formula, symmetry, functional, remark, result
CaBiS₂F, "P4/nmm, no. 129", PET-OMAD-S+D3(BJ) (machine-learned potential), -, volume of the conventional unit cell 201.8 Å³; number of formula units Z 2; volume per atom 20.18 Å³
gallium trichloride, "C2/m, no. 12", AM05, it relaxed far from the starting structure, conventional cell volume (Z = 4) 1102 Å³; volume per atom 68.88 Å³
Cd4Hg2S5Se, P3m1, DFT-PBEsol, -, volume of the conventional unit cell 307.6 Å³; number of atoms in the cell 12; volume per atom 25.64 Å³
SnO, Pmn21, r²SCAN+rVV10, -, unit cell volume (Z = 2) 76.08 Å³; volume per atom 19.02 Å³
MnV₁₁N₆H₂, "Cm, no. 8", DFT (r2SCAN), -, unit-cell volume (40 atoms) 377.6 Å³; volume per atom 9.440 Å³
antimony oxysulfide, "Cmc2₁, no. 36", DFT-PBEsol, -, unit cell volume 412.3 Å³; number of atoms in the cell 20
Y₅Zn₂, "C2/c, no. 15", DFT (r2SCAN), -, volume of the unit cell (Z = 4) 783.4 Å³
Mn6CN2, Pnnm, r²SCAN+rVV10, -, unit cell volume 194.4 Å³; number of formula units Z 2